Simulation summary

We ran DFT (r2SCAN) on IrMoTiZr (space group F-43m, cubic) and found that its N(EF) with SOC is 0.89 per eV per atom.
When Sn3ZrTe8 (space group Cm, monoclinic) is calculated with r2SCAN+D3(BJ), the E_form is -0.35 eV per atom.
We ran DFT (r2SCAN) on Al4CuPt (space group P4/mmm, tetragonal) and found that its EFG Vzz (Al) is 0.44 ×10²¹ V/m² and its ηQ(Al) is 0.65.
We ran r2SCAN+U on V5Ca3O12 (space group C2/c, monoclinic) and found that its C44 is 74.9 GPa, its C55 is 54.5 GPa, its C66 is 54.0 GPa, its C15 is 4.2 GPa, its C25 is -1.3 GPa and its C35 is 2.4 GPa.
When Mg3Au3Zn2 (space group Immm) is calculated with DFT (r2SCAN), the Fermi-level DOS projected onto Au 5d orbitals (per eV per Au atom) is 0.054 and the Fermi-level DOS projected onto Zn 3d orbitals (per eV per Zn atom) is 0.005.
We ran r2SCAN+rVV10 on Heusler Co2FeGa (111)/hexagonal Sc2O2S (0001) (remark: this method failed a lab check: work of separation) and found that its interfacial work of separation is 1.22 J m⁻².
We ran r2SCAN+U on kutnahorite (CaMnC2O6) and found that its average on-site force constant of Ca is 126 N/m, its average on-site force constant of Mn is 135 N/m, its average on-site force constant of C is 895 N/m and its average on-site force constant of O is 390 N/m.
We ran DFT (r2SCAN) on Pd13Fe3 (space group Amm2, orthorhombic) and found that its magnetic moment per atom is 0.90 μB per atom.
When C13H16O5 (space group C2, monoclinic) is calculated with r2SCAN+rVV10, the splitting of the top two valence bands is 0.08 eV.
We ran DFT (r2SCAN) on SnZr3O8 (space group I-42m, tetragonal) and found that its electron mass m* in the basal (ab) plane is 1.4 m_e and its c-axis electron effective mass is 1.1 m_e.
When Pt4Co2Fe3 (space group C2/m, monoclinic) is calculated with DFT (r2SCAN), the C11 is 328 GPa, the C12 is 177 GPa, the C13 is 138 GPa, the C22 is 258 GPa, the C23 is 200 GPa and the C33 is 332 GPa.
We ran DFT (r2SCAN) on CrRh6Ir2 (space group C2/m) and found that its density of states at the Fermi energy is 1.08 per eV per atom.
We ran DFT (r2SCAN) on the Zn4Au3Mg(010) surface (space group C2/m, monoclinic) (3.6 Å film) and found that its surface energy per unit area is 1.03 J m⁻².
We ran DFT (r2SCAN) on AlCuTi2 (space group P2_1/m, monoclinic) and found that its E_form is -0.22 eV per atom.
We ran DFT (r2SCAN) on Pb3O4 (space group Pbam, orthorhombic) and found that its vibrational Helmholtz free energy at 50 K is 44 meV atom⁻¹, its vibrational Helmholtz free energy at 100 K is 40 meV atom⁻¹, its vibrational Helmholtz free energy at 200 K is 22 meV atom⁻¹, its vibrational Helmholtz free energy at 298 K is -4 meV atom⁻¹, its vibrational Helmholtz free energy at 600 K is -126 meV atom⁻¹ and its vibrational Helmholtz free energy at 1000 K is -345 meV atom⁻¹.
We ran DFT (r2SCAN) on V2RuBaO8 (space group C2/m, monoclinic) and found that its B is 45.6 GPa.